Simulation summary

C18H16CdN14O2 (space group P-1), (10-1) surface, ending in 2 H over C, from the bulk band edges
functional: HSE
surface electron affinity (EA): 2.33 eV

Al6PAs5 (space group P-4m2)
functional: GFN1-xTB (tight binding)
c44: 39.48 GPa
νH: 0.311
empirically estimated Vickers hardness: 4.423 GPa
polycrystalline longitudinal elastic wave velocity vl: 5.423 km s⁻¹
transverse sound velocity vt of the polycrystalline aggregate: 2.839 km s⁻¹
θD from elastic constants: 339.4 K

Hg2CdTe2Se(100) slab (space group Cmc2_1), HgTe-terminated, with CdSe beneath
functional: r²SCAN+rVV10
Hg surface-atom displacement along the outward normal, referenced to the slab center: -0.61 Å
Te surface-atom displacement along the outward normal, referenced to the slab center: 0.23 Å

GeAs (space group C2/c)
functional: r²SCANh
net spin moment: 0.00 μ_B/atom

Li2Cu2PoO6 (space group C2/m)
functional: r²SCAN
formation energy: -1.14 eV per atom

MgZrNi2(110) slab (space group Fm-3m), 4.4 Å slab
functional: SevenNet-0 (machine-learned potential)
surface energy σ: 1.20 J/m^2

PdCu6Zn (space group P-6m2)
functional: r²SCAN
number of electrons in occupied 4d states per Pd atom: 9.5
palladium 4d band centre (filled states only, Fermi level at zero): -3.23 eV
number of electrons in occupied 3d states per Cu atom: 9.8
copper 3d band centre (filled states only, Fermi level at zero): -2.93 eV
number of electrons in occupied 3d states per Zn atom: 10
zinc 3d band centre (filled states only, Fermi level at zero): -7.63 eV

YSc3Al2N6 (space group Cm)
functional: r²SCAN
transverse sound velocity vt of the polycrystalline aggregate: 5.394 km s⁻¹
θD from elastic constants: 801.2 K

β-Li3PO4 (space group Pmn2_1), at T = 600 K
functional: r²SCAN
median mean free path of heat-carrying phonons: 21 nm
median speed of heat-carrying phonons: 4.0 km s⁻¹
median heat-carrier lifetime: 5.0 ps

ScFe2In (space group Pmma)
functional: r²SCAN
stiffness coefficient c11: 185 GPa
stiffness coefficient c12: 76.0 GPa
stiffness coefficient c13: 35.1 GPa
stiffness coefficient c22: 162 GPa
stiffness coefficient c23: 66.1 GPa
stiffness coefficient c33: 161 GPa

BaLaNi2Sb2 (space group P-3m1)
functional: r²SCAN+rVV10
DOS(EF): 0.38 per eV per atom

Bi4O5I2 (space group P2_1)
functional: r²SCAN
calculated direct band gap: 2.85 eV
calculated band gap including spin-orbit coupling: 2.15 eV
experiment: optical gap = 2.18 eV (monoclinic, previously reported value)

NaLiLaYTe4 (space group P2/m)
functional: LDA
formation energy: -1.34 eV per atom

Cs2ReClF6 (space group C2/m)
functional: r²SCAN
saturation magnetization: 0.10 T

Mg2SiSe4 (space group Pnma), at 600 K
functional: r²SCAN
lattice thermal conductivity κL in the a direction: 1.1 W/m-K
κph ∥ b: 1.3 W/m-K
κph ∥ c: 2.0 W/m-K

CdMgS (Cd fraction 0.6875)/Zn0.1875Cd0.8125S0.625Te0.375 heterostructure grown on InP(001)
functional: HSE06+SOC
conduction band offset of Zn0.1875Cd0.8125S0.625Te0.375 with respect to Cd0.6875Mg0.3125S: -0.161 eV
valence band offset of Cd0.6875Mg0.3125S with respect to Zn0.1875Cd0.8125S0.625Te0.375: -1.232 eV
calculated band gap Eg of Cd0.6875Mg0.3125S: 2.632 eV
calculated band gap Eg of Zn0.1875Cd0.8125S0.625Te0.375: 1.239 eV